{"formula": "chromium arsenate (CrAsO4)", "sg": "No. 63", "xc": "r2SCAN+U", "energy separation to the next valence band of the same spin [eV]": 0.00}
{"formula": "Sr6Co3ScO12", "sg": "No. 1", "xc": "r2SCAN+U", "energy separation to the next valence band of the same spin [eV]": 0.01}
{"formula": "LiYCoF6", "sg": "No. 102", "xc": "r2SCAN+U", "energy separation to the next valence band of the same spin [eV]": 0.00, "energy distance to the opposite-spin VBM [eV]": 0.87}
{"formula": "lithium iron(III) pyrophosphate (LiFeP2O7)", "sg": "No. 4", "xc": "r2SCAN+U", "energy separation to the next valence band of the same spin [eV]": 0.01}
{"formula": "AgAs2O6", "sg": "No. 15", "xc": "r2SCAN", "energy separation to the next valence band of the same spin [eV]": 0.00}
{"formula": "Sr2FeScO5", "sg": "Cmc21", "xc": "r2SCAN+U", "energy separation to the next valence band of the same spin [eV]": 0.07}
{"formula": "Cs2MnSiS4", "sg": "Fddd", "xc": "r2SCAN+rVV10", "energy separation to the next valence band of the same spin [eV]": 0.03}
{"formula": "SrCa3Mn2O8", "sg": "P4mm", "xc": "r2SCAN+U", "energy separation to the next valence band of the same spin [eV]": 0.00}
{"formula": "RuIrF6", "sg": "No. 149", "xc": "r2SCAN", "energy separation to the next valence band of the same spin [eV]": 0.00}
{"formula": "K4EuP2S8", "sg": "No. 72", "xc": "r2SCAN+rVV10", "energy separation to the next valence band of the same spin [eV]": 0.00, "energy distance to the opposite-spin VBM [eV]": 2.48}
{"formula": "Gd4Zr3O12", "sg": "No. 2", "xc": "r2SCAN", "energy separation to the next valence band of the same spin [eV]": 0.01}
{"formula": "Ba2MnTiO6", "sg": "No. 166", "xc": "r2SCAN+U", "energy separation to the next valence band of the same spin [eV]": 0.08}
{"formula": "KHg2FeCl8", "sg": "P-1", "xc": "r2SCAN+U+rVV10", "energy separation to the next valence band of the same spin [eV]": 0.01}
{"formula": "PbCrSn2Cl8", "sg": "P-1", "xc": "r2SCAN+U+rVV10", "energy separation to the next valence band of the same spin [eV]": 0.61}
{"formula": "UOI3", "sg": "No. 12", "xc": "r2SCAN+rVV10", "energy separation to the next valence band of the same spin [eV]": 0.01}
{"formula": "RaCrP2O7", "sg": "No. 2", "xc": "r2SCAN+U", "energy separation to the next valence band of the same spin [eV]": 0.01}